[r2SCAN] CdAg2SiS4 (space group I-42m, tetragonal) (remark: or more): hole effective mass in the heaviest direction = 50 m0